According to DFT-r2SCAN, MoSn4Ti [I4/mcm, #140] has a permittivity at 633 nm (ε1) of 6.7 and a permittivity at 633 nm (ε2) of 22.

According to DFT-r2SCAN, AlGe3Ru4 [P4/mmm, #123] has a unscreened plasma energy of free electrons of 6.20 eV, a sunlight absorbed by an opaque piece of 44 %, a daylight through a 10 nm film of 29 % and a mean interband ε2 from 800 to 2500 nm of 8.1.